Simulation summary

We ran DFT (r2SCAN) on cubic Ca1 Ni3 O12 Pt4 (Im-3) (remark: another spin order may be lower) and found that its magnetic moment is 6.0 μB per formula unit.
When monoclinic Co1 Ir1 (C2/m) is calculated with RPBE (remark: other calculations of this phase find no net moment), the magnetic moment is 1.15 μB per formula unit.
When monoclinic Cr1 Ga2 Ni2 (P2/m) is calculated with DFT (r2SCAN) (remark: the magnetic order is undecided), the magnetic moment is 0.37 μB per formula unit.
We ran optB86b-vdW on orthorhombic Mn2 N1 (Pnnm) (remark: another spin order may be lower) and found that its magnetic moment is 3.50 μB per formula unit.
When K2Fe2V4O13 (C2/m) is calculated with PBE+U, the magnetic moment is 0.00 μB per formula unit.
We ran r2SCAN+D4 on orthorhombic Cl2 O5 W2 (Fmm2) and found that its magnetic moment is 0.00 μB per formula unit.
We ran DFT (r2SCAN) on FeMo2O4 (Ima2) and found that its magnetic moment is 0.00 μB per formula unit.
When tetragonal As2 Si1 (P-42$_{1}$m) is calculated with r2SCAN+rVV10, the magnetic moment is 0.00 μB per formula unit.
We ran vdW-DF2 on monoclinic Mn1 O4 Pd1 (C2/m) (remark: other calculations of this phase find no net moment) and found that its magnetic moment is 3.0 μB per formula unit.
We ran hybrid DFT (HSE06) on monoclinic Ga3 N4 Y1 (Cm) and found that its magnetic moment is 0.00 μB per formula unit.
We ran r2SCAN+rVV10 on monoclinic S7 Te2 (C2) and found that its magnetic moment is 0.00 μB per formula unit.
When Ir4CoAl5 (P4/mmm) is calculated with PBEsol+SOC, the magnetic moment is 0.14 μB per formula unit.